Calculated properties

1. Rb3Tb3ZrS8 (space group R-3m): r2SCAN+rVV10 shifted to the HSE06 gap (remark: 4f levels left out) computed E_onset − Eg 0.30 eV, direct absorption onset at α = 10 μm⁻¹ 3.51 eV, optical absorption coefficient for vertical transitions at a wavelength of 589 nm 0.00 per μm, ideal solar cell efficiency η (thickness L = 0.5 μm, direct absorption) 4.2 %
2. NaSrP (space group P-62m): r2SCAN+rVV10 shifted to the HSE06 gap computed E_onset − Eg 0.04 eV, direct absorption onset at α = 10 μm⁻¹ 2.75 eV, optical absorption coefficient for vertical transitions at a wavelength of 589 nm 1.3 per μm, ideal solar cell efficiency η (thickness L = 0.5 μm, direct absorption) 20.1 %
3. Pb2SnAs2S6 (space group P-3): r2SCAN shifted to the HSE06 gap+SOC computed E_onset − Eg 0.47 eV, direct absorption onset at α = 10 μm⁻¹ 1.64 eV, optical absorption coefficient for vertical transitions at a wavelength of 589 nm 20 per μm, ideal solar cell efficiency η (thickness L = 0.5 μm, direct absorption) 19.1 %
4. C10H10AuCl5N2 (space group Ibam): r2SCAN+rVV10 shifted to the HSE06 gap computed E_onset − Eg 0.55 eV, direct absorption onset at α = 10 μm⁻¹ 3.66 eV, optical absorption coefficient for vertical transitions at a wavelength of 589 nm 0.00 per μm, ideal solar cell efficiency η (thickness L = 0.5 μm, direct absorption) 2.5 %
5. Tl4Ce3ScS8 (space group R-3m): r2SCAN+rVV10 shifted to the HSE06 gap computed E_onset − Eg 0.05 eV, direct absorption onset at α = 10 μm⁻¹ 4.25 eV, optical absorption coefficient for vertical transitions at a wavelength of 589 nm 1.1 per μm, ideal solar cell efficiency η (thickness L = 0.5 μm, direct absorption) 17.7 %
6. Ra3Fe2CmO9 (space group P-3m1): r2SCAN+U shifted to the HSE06 gap computed E_onset − Eg 0.29 eV, direct absorption onset at α = 10 μm⁻¹ 1.54 eV, optical absorption coefficient for vertical transitions at a wavelength of 589 nm 27 per μm, ideal solar cell efficiency η (thickness L = 0.5 μm, direct absorption) 25.6 %
7. ordered W0.5Mo0.5Se2 (space group P-3m1): r2SCAN+rVV10 shifted to the HSE06 gap computed E_onset − Eg 0.47 eV, direct absorption onset at α = 10 μm⁻¹ 2.02 eV, optical absorption coefficient for vertical transitions at a wavelength of 589 nm 13 per μm, ideal solar cell efficiency η (thickness L = 0.5 μm, direct absorption) 19.4 %
8. InCrTaO6 (space group P42nm): r2SCAN+U shifted to the HSE06 gap computed E_onset − Eg 0.02 eV, direct absorption onset at α = 10 μm⁻¹ 2.37 eV, optical absorption coefficient for vertical transitions at a wavelength of 589 nm 2.4 per μm, ideal solar cell efficiency η (thickness L = 0.5 μm, direct absorption) 24.5 %
9. CuVO4 (space group Imma): r2SCAN+rVV10 shifted to the HSE06 gap computed E_onset − Eg 0.45 eV, direct absorption onset at α = 10 μm⁻¹ 2.40 eV, optical absorption coefficient for vertical transitions at a wavelength of 589 nm 0.00 per μm, ideal solar cell efficiency η (thickness L = 0.5 μm, direct absorption) 12.1 %
10. Cs3YBi2S6 (space group C2/m): r2SCAN+rVV10 shifted to the HSE06 gap computed E_onset − Eg 0.54 eV, direct absorption onset at α = 10 μm⁻¹ 3.33 eV, optical absorption coefficient for vertical transitions at a wavelength of 589 nm 0.00 per μm, ideal solar cell efficiency η (thickness L = 0.5 μm, direct absorption) 2.8 %
11. PbBi6Te10 (space group R-3m): r2SCAN+rVV10 shifted to the HSE06 gap computed E_onset − Eg 0.26 eV, direct absorption onset at α = 10 μm⁻¹ 1.45 eV, optical absorption coefficient for vertical transitions at a wavelength of 589 nm 85 per μm, ideal solar cell efficiency η (thickness L = 0.5 μm, direct absorption) 23.3 %
12. AgBiSeS (space group P63mc): r2SCAN+rVV10 shifted to the HSE06 gap computed E_onset − Eg 0.24 eV, direct absorption onset at α = 10 μm⁻¹ 1.91 eV, optical absorption coefficient for vertical transitions at a wavelength of 589 nm 21 per μm, ideal solar cell efficiency η (thickness L = 0.5 μm, direct absorption) 24.6 %
13. MnIrO6 (space group C2): r2SCAN+rVV10 shifted to the HSE06 gap computed E_onset − Eg 0.10 eV, direct absorption onset at α = 10 μm⁻¹ 1.66 eV, optical absorption coefficient for vertical transitions at a wavelength of 589 nm 24 per μm, ideal solar cell efficiency η (thickness L = 0.5 μm, direct absorption) 27.9 %
14. Hg3AsS4Cl (space group P63mc): r2SCAN shifted to the HSE06 gap computed E_onset − Eg 0.42 eV, direct absorption onset at α = 10 μm⁻¹ 3.01 eV, optical absorption coefficient for vertical transitions at a wavelength of 589 nm 0.00 per μm, ideal solar cell efficiency η (thickness L = 0.5 μm, direct absorption) 6.6 %
15. CoTcO4Cl (space group P-1): r2SCAN+U+rVV10 shifted to the HSE06 gap computed E_onset − Eg 0.21 eV, direct absorption onset at α = 10 μm⁻¹ 3.15 eV, optical absorption coefficient for vertical transitions at a wavelength of 589 nm 0.00 per μm, ideal solar cell efficiency η (thickness L = 0.5 μm, direct absorption) 9.0 %
16. K3MnCl6 (space group P21/c): r2SCAN+U+rVV10 shifted to the HSE06 gap computed E_onset − Eg 0.11 eV, direct absorption onset at α = 10 μm⁻¹ 3.27 eV, optical absorption coefficient for vertical transitions at a wavelength of 589 nm 0.00 per μm, ideal solar cell efficiency η (thickness L = 0.5 μm, direct absorption) 11.3 %
17. C18H12CuIN6S2 (space group P-1): r2SCAN+rVV10 shifted to the HSE06 gap computed E_onset − Eg 0.02 eV, direct absorption onset at α = 10 μm⁻¹ 4.35 eV, optical absorption coefficient for vertical transitions at a wavelength of 589 nm 1.4 per μm, ideal solar cell efficiency η (thickness L = 0.5 μm, direct absorption) 17.6 %
18. C12H10Br3N3O2 (space group P-1): r2SCAN+rVV10 shifted to the HSE06 gap computed E_onset − Eg 0.06 eV, direct absorption onset at α = 10 μm⁻¹ 2.03 eV, ideal solar cell efficiency η (thickness L = 0.5 μm, direct absorption) 19.8 %
19. Sr4AsNTe (space group Cmcm): r2SCAN+rVV10 shifted to the HSE06 gap computed E_onset − Eg 0.62 eV, direct absorption onset at α = 10 μm⁻¹ 2.57 eV, optical absorption coefficient for vertical transitions at a wavelength of 589 nm 3.4 per μm, ideal solar cell efficiency η (thickness L = 0.5 μm, direct absorption) 18.8 %
20. Y2Te3 (yttrium(III) telluride) (space group P-1): r2SCAN shifted to the HSE06 gap+SOC computed E_onset − Eg 0.83 eV, direct absorption onset at α = 10 μm⁻¹ 2.28 eV, optical absorption coefficient for vertical transitions at a wavelength of 589 nm 5.8 per μm, ideal solar cell efficiency η (thickness L = 0.5 μm, direct absorption) 12.5 %
21. KZnAuSe2 (space group Cmme): r2SCAN+rVV10 shifted to the HSE06 gap computed E_onset − Eg 0.46 eV, direct absorption onset at α = 10 μm⁻¹ 2.88 eV, optical absorption coefficient for vertical transitions at a wavelength of 589 nm 0.00 per μm, ideal solar cell efficiency η (thickness L = 0.5 μm, direct absorption) 9.9 %
22. TlPdIO6 (space group P312): r2SCAN shifted to the HSE06 gap computed E_onset − Eg 0.44 eV, direct absorption onset at α = 10 μm⁻¹ 2.78 eV, optical absorption coefficient for vertical transitions at a wavelength of 589 nm 0.00 per μm, ideal solar cell efficiency η (thickness L = 0.5 μm, direct absorption) 7.4 %
23. KCoNpCl6 (space group P312): r2SCAN+U+rVV10 shifted to the HSE06 gap computed E_onset − Eg 0.02 eV, direct absorption onset at α = 10 μm⁻¹ 4.82 eV, optical absorption coefficient for vertical transitions at a wavelength of 589 nm 0.00 per μm, ideal solar cell efficiency η (thickness L = 0.5 μm, direct absorption) 4.0 %
24. Fe2InI8 (space group Cm): r2SCAN+U+rVV10 shifted to the HSE06 gap computed E_onset − Eg 0.05 eV, direct absorption onset at α = 10 μm⁻¹ 1.84 eV, optical absorption coefficient for vertical transitions at a wavelength of 589 nm 11 per μm, ideal solar cell efficiency η (thickness L = 0.5 μm, direct absorption) 30.7 %
25. La2AlCrS6 (space group P21/c): r2SCAN shifted to the HSE06 gap computed E_onset − Eg 0.29 eV, direct absorption onset at α = 10 μm⁻¹ 2.58 eV, optical absorption coefficient for vertical transitions at a wavelength of 589 nm 1.9 per μm, ideal solar cell efficiency η (thickness L = 0.5 μm, direct absorption) 18.8 %
26. Na(O2)2 (space group P4/mbm): r2SCAN shifted to the HSE06 gap computed E_onset − Eg 0.06 eV, direct absorption onset at α = 10 μm⁻¹ 1.49 eV, ideal solar cell efficiency η (thickness L = 0.5 μm, direct absorption) 30.6 %
27. Li4Sr3Sn2N6 (space group C2/m): r2SCAN shifted to the HSE06 gap computed E_onset − Eg 0.12 eV, direct absorption onset at α = 10 μm⁻¹ 3.47 eV, optical absorption coefficient for vertical transitions at a wavelength of 589 nm 0.00 per μm, ideal solar cell efficiency η (thickness L = 0.5 μm, direct absorption) 10.2 %
28. Bi2In4S9 (space group P-3c1): r2SCAN shifted to the HSE06 gap+SOC computed E_onset − Eg 0.29 eV, direct absorption onset at α = 10 μm⁻¹ 2.21 eV, optical absorption coefficient for vertical transitions at a wavelength of 589 nm 3.7 per μm, ideal solar cell efficiency η (thickness L = 0.5 μm, direct absorption) 18.7 %
29. Al2Se5 (space group C2/m): r2SCAN+rVV10 shifted to the HSE06 gap computed E_onset − Eg 0.51 eV, direct absorption onset at α = 10 μm⁻¹ 2.76 eV, optical absorption coefficient for vertical transitions at a wavelength of 589 nm 0.00 per μm, ideal solar cell efficiency η (thickness L = 0.5 μm, direct absorption) 10.2 %
30. K2ReN3 (space group Cmcm): r2SCAN shifted to the HSE06 gap computed E_onset − Eg 0.25 eV, direct absorption onset at α = 10 μm⁻¹ 1.93 eV, ideal solar cell efficiency η (thickness L = 0.5 μm, direct absorption) 23.3 %
31. Cu2InVS4 (space group Ama2): r2SCAN shifted to the HSE06 gap computed E_onset − Eg 0.08 eV, direct absorption onset at α = 10 μm⁻¹ 2.44 eV, optical absorption coefficient for vertical transitions at a wavelength of 589 nm 0.00 per μm, ideal solar cell efficiency η (thickness L = 0.5 μm, direct absorption) 18.6 %
32. MoS2Br12 (space group C2/m): r2SCAN+U+rVV10 shifted to the HSE06 gap computed E_onset − Eg 0.10 eV, direct absorption onset at α = 10 μm⁻¹ 2.63 eV, optical absorption coefficient for vertical transitions at a wavelength of 589 nm 6.7 per μm, ideal solar cell efficiency η (thickness L = 0.5 μm, direct absorption) 26.9 %